Computed values

WCo6Ge (space group Fm-3m), u: 7.9, j: 0.93, double counting: fixed, bands: r2scan, kelvin: 600 / r2SCAN+DMFT at 600 K with U = 7.9 eV, J = 0.93 eV and a fixed double counting / magnetic ions' share of the states at the poorer edge of the gap by DMFT, taken as 0 if there is no gap or a wide band sets it: 0.00 %
Al4AsSb3 (space group Amm2) / PET-OMat-S (machine-learned potential) (remark: without LO-TO splitting) / highest zone-center phonon frequency: 339 cm-1